{"formula": "Zr5Ti7O24", "sg": "Pc", "xc": "G0W0 with spin-orbit coupling", "calculated VBM–CBM gap [eV]": 5.04}
{"formula": "ilmenite-type zinc metatitanate", "xc": "harmonic phonons in HSE06 (as a correction to r2SCAN's)", "HSE06 rms displacement of Ti along one axis at 298 K [Å]": 0.067, "average vibrational frequency of Ti (HSE06) [1/cm]": 326}
{"formula": "MgHgCd2S4", "sg": "I-42m", "case": "mobile holes (h⁺)", "xc": "r2SCAN + spin-orbit coupling", "S at carrier concentration 1e+18 cm⁻³ and T = 600 K [μV K⁻¹]": 712, "S at carrier concentration 1e+19 cm⁻³ and T = 600 K [μV K⁻¹]": 514, "S at carrier concentration 1e+20 cm⁻³ and T = 600 K [μV K⁻¹]": 319, "S at carrier concentration 1e+21 cm⁻³ and T = 600 K [μV K⁻¹]": 140}
{"formula": "Ta3Cr", "sg": "P4/mmm", "xc": "r2SCAN meta-GGA", "resistivity–mean free path product along the worst axis [×10⁻¹⁶ Ω m²]": 12.3}
{"formula": "Hf4FeRh3", "sg": "P4/mmm", "xc": "r2SCAN meta-GGA", "formation enthalpy [eV per atom]": -0.72}
{"formula": "BiCrTeO6", "sg": "P-31c", "case": "at 300 K", "xc": "r2SCAN+U", "median free path of the heat carriers [nm]": 22, "thermal-conductivity-weighted median phonon group velocity [km/s]": 2.4, "median relaxation time of heat-carrying phonons [ps]": 11}
{"formula": "Sr3Au2Sn3", "sg": "Cmcm", "xc": "r2SCAN meta-GGA", "average interband contribution to Im(ε) in the 800–2500 nm range": 17}
{"formula": "Cs2LiRhF6", "sg": "Fm-3m", "xc": "HSE06 hybrid DFT", "electron effective mass m* [m0]": 2.27}
{"formula": "Y2HfO5", "sg": "Cmcm", "case": "temperature: 300, mass of: Hf, mass: 88.9", "xc": "Boltzmann equation in the hybrid HSE06, with Hf's mass set to 88.9", "HSE06 Boltzmann-transport mean phonon thermal conductivity at 300 K with mass substitution on one element [W/m-K]": 12.56, "largest eigenvalue of the κ_l tensor at 300 K (Peierls–Boltzmann equation, HSE06, mass of one species rescaled) [W/m-K]": 15.13, "smallest principal value of the HSE06 BTE lattice thermal conductivity tensor at 300 K with the mass of one element artificially altered [W/m-K]": 9.67, "κ_L,max/κ_L,min at 300 K (HSE06 phonon BTE, mass of one element altered)": 1.56, "isotopically pure κ_lat at 300 K (orientational average, phonon BTE, HSE06, mass substitution on one element) [W/m-K]": 12.57, "mean relative phonon linewidth at 300 K (BTE, HSE06, one element's mass changed) [%]": 1.65}
{"formula": "C6H3F3", "sg": "C2/c", "xc": "r2SCAN+rVV10", "remark": "has imaginary modes", "most imaginary phonon frequency [1/cm]": -30, "phonon cut-off frequency ν_max [1/cm]": 3224}
{"formula": "Ta3Nb3Sn2", "sg": "Pmm2", "xc": "r2SCAN meta-GGA", "intraband plasma frequency [eV]": 3.38, "root-mean-square Fermi velocity [×10⁵ m/s]": 2.65, "λ × ρ_0 [×10⁻¹⁶ Ω m²]": 12.4, "smallest principal plasma frequency [eV]": 3.27, "largest intraband plasma frequency [eV]": 3.49, "resistivity × MFP along the best axis [×10⁻¹⁶ Ω m²]": 12.0}
{"formula": "amorphous 52.4SnO2-22In2O3-25.6GeO2 (mol%)", "xc": "r2SCAN with HSE06's shift", "remark": "a learned potential made the glass", "calculated optical band gap (Tauc) [eV]": 2.30, "refractive index at a wavelength of 633 nm": 2.042}